Computed values

Compound & Space group & System & Functional & Remark & Result \\
\hline
Mg$_3$Pt$_2$Al & Fd$\bar{3}$m & - & r²SCAN & - & shear modulus G 54.5 GPa; Young's modulus 140 GPa; Poisson coefficient 0.29; volumetric mass density 7.90 g/cc; bulk modulus of elasticity 109 GPa; universal elastic anisotropy index 0.03 \\
titanite-type CaAlSiO$_4$F & - & hole transport & HSE06 + SOC & - & maximum PF/τ at 300 K 8.6 ×10¹⁰ W/(m K² s); maximum PF/τ at 600 K 19 ×10¹⁰ W/(m K² s); maximum PF/τ at 900 K 23 ×10¹⁰ W/(m K² s) \\
dilithium oxide & P4$_2$/mnm & ε_[100] = +0.75%, uniaxial & vdW-DF-C09 & - & total energy per atom referenced to zero strain 0.036 meV atom⁻¹; tension-positive uniaxial stress 0.159 GPa \\
Ga$_8$P$_5$As$_3$ & P1 & neutral P monovacancy (site 5 of 5), 32-atom host supercell & TM & - & computed maximum gap around the Fermi energy 0.201 eV; computed ε(lowest unoccupied) − ε(highest occupied) 0.000 eV \\
TiZr in contact with Al$_2$O$_3$ & - & - & r²SCAN with HSE06 band edges & a learned potential made the glass; doubtful & E$_F$ − E$_v$ at the interface 4.654 eV \\
AgMg$_2$InSe$_4$ & Pmn2$_1$ & - & an optimally tuned hybrid (PBE-based) & - & short-range HFX fraction α$_{SR}$ (tuned) 35.3 %; quadratic spread of the Wannier function used to tune the functional 2.45 Å² \\
U$_2$H$_2$Br$_3$Cl & P3m1 & - & r²SCAN+rVV10 & - & cell volume per atom 23.3 Å3/atom \\
CaPd$_4$Sb$_2$ & P4$_2$/mnm & - & r²SCAN & - & ω$_p$ 3.42 eV; rms electron group velocity at E$_F$ 4.08 ×10⁵ m/s; ρλ 19.5 ×10⁻¹⁶ Ω m²; ħω_p,min 2.93 eV; max. plasma freq. 4.24 eV; ρ$_{0λ}$ along the best axis 13.7 ×10⁻¹⁶ Ω m² \\